K3SiF7 (space group No. 127); DFT-r2SCAN; formation energy from the elements -3.33 eV per atom
Ba2FeSnO6 (space group No. 225); r2SCAN+U; occupation n_5p per Ba atom 5.9; barycentre of the filled part of the Ba 5p band referenced to the Fermi energy -10.23 eV; occupation n_3d per Fe atom 5.6; barycentre of the filled part of the Fe 3d band referenced to the Fermi energy -5.79 eV; occupation n_5s per Sn atom 0.6; barycentre of the filled part of the Sn 5s band referenced to the Fermi energy -6.89 eV
monolayer ZrSe2 on a TaN(100) electrode; r2SCAN+rVV10; unrelaxed work of adhesion 1.644 J/m²; interlayer distance 2.661 angstrom; contact work function 3.151 eV; ΔE_vac on adding the sheet 1.836 eV
InAl3O6 (space group No. 148); DFT-r2SCAN; mass per unit volume 5.10 g/cc; decomposition energy (negative if stable) 64 meV atom⁻¹; cohesive energy E_c 5.90 eV per atom
SrP2O6 (space group P21/c), at 300 K; DFT-r2SCAN; median heat-carrier speed in the least thermally conductive direction 2.0 km s⁻¹; median τ_ph (heat carriers, lowest-κ direction) 6.2 ps
Mg2CdZnSe4 (102) (space group No. 121); DFT-r2SCAN; surface ionization potential (IP) 6.23 eV
MnAu7 (space group No. 225), on the lattice of MnRh7; DFT-r2SCAN; calculated energy band gap 0.00 eV
C8N2F4 (space group No. 19); r2SCAN+rVV10; mass per unit volume 1.89 g/cc; decomposition energy (negative if stable) 406 meV atom⁻¹; cohesive energy E_c 5.67 eV per atom
PdCo7Si2Ge2 (space group No. 6), neutral vacant Ge site (Va(Ge)) (site 2 of 2), 24-atom cell, from the pure elements; DFT (LDA) (remark: doubtful: it includes the strain energy of another functional's geometry); formation enthalpy 3.50 eV
Ba2SrUO6 (space group No. 14); DFT-r2SCAN; Ba root mean square displacement (1D RMSD) at 298 K 0.097 angstrom; Sr root mean square displacement (1D RMSD) at 298 K 0.080 angstrom; U root mean square displacement (1D RMSD) at 298 K 0.064 angstrom; O root mean square displacement (1D RMSD) at 298 K 0.117 angstrom
Ag3SbSe4 (space group No. 121); r2SCAN+rVV10; relative change in cell parameter a (%) for a relative volume change of 1% 0.33; percent expansion of the c axis for 1% volume expansion 0.33
Rb3Tm2Cu4Br13 (space group No. 201); DFT-HSE06 (remark: 4f levels left out); calculated lowest direct bandgap 3.75 eV
NbNiGa (space group No. 216); DFT-r2SCAN; average LO phonon energy 38 meV
C22H26O4 (space group No. 2); r2SCAN+rVV10 shifted to the HSE06 gap; calculated energy difference ΔE (absorption onset minus band gap) 0.00 eV; threshold energy for direct absorption of 10 per micrometer 3.60 eV; direct contribution to the absorption coefficient at 589 nm 0.00 per μm; ideal PCE at 0.5 μm absorber thickness (direct transitions only) 0.9 %
In5P4Sb (space group No. 160); GFN1-xTB (tight binding) (remark: without LO-TO splitting); top zone-centre optical mode 344 cm-1
Zr3SiO8 (space group No. 121), O-site N (N(O)), site 8i at 0.2 0.2 0.42; DFT-HSE06; transition level ε(3+/2+) measured from the VBM 1.50 eV; transition level ε(3+/2+) measured down from the CBM 4.15 eV
2H-TaSe2; r2SCAN+rVV10; minimum Ta–Se interatomic distance 2.60 angstrom
rutile-type NiF2, at 600 K; r2SCAN+U; wavenumber below which modes carry 50% of the heat in a polycrystal with 100 nm grains 124 cm-1; wavenumber below which modes carry 90% of the heat in a polycrystal with 100 nm grains 241 cm-1
BaSr5Te6 (space group No. 12), at 300 K; r2SCAN+rVV10; single-grain lattice thermal conductivity κ_l (a axis, 100 nm grain) 4.7 W/m-K; phonon thermal conductivity in the b direction inside one 100 nm grain 4.1 W/m-K; intragranular κ_lat along the c axis (grain size 100 nm) 4.7 W/m-K
Te2S5 (space group No. 5); r2SCAN+rVV10; formation energy from the elements 0.03 eV per atom
YFeGa4 (space group P21/m); DFT-r2SCAN; magnetic moment per atom 0.00 Bohr magnetons per atom
ZrTi2Pd4Sb4 (space group No. 6); DFT-r2SCAN; g(E_F) 0.23 per eV per atom
Ba2InO3F (space group P4/nmm); DFT-HSE06; clamped-ion dielectric permittivity ε(∞) 3.43; refractive index n 1.85; refractive index anisotropy (Δn) 0.041; normal-incidence reflectivity from ε_∞ 0.089; electronic polarizability volume 13.0 Å³ per formula unit
ZnInAsTe (space group No. 160); r2SCAN+rVV10; VB1–VB2 splitting 0.00 eV